At the Boltzmann transport at a constant relaxation time (r²SCAN's bands fitted to HSE06's, with spin-orbit coupling) level, hR24-WB$_3$ [R$\bar{3}$m] (temperature: 600, bands: hse06) shows a Seebeck coefficient S at 600 K and zero doping of -14 μV K⁻¹.